| compound | symmetry | functional | calculated band gap by G0W0 [eV] |
|---|---|---|---|
| CsLaMgTe3 | Cmcm | G0W0@r2SCAN | 3.09 |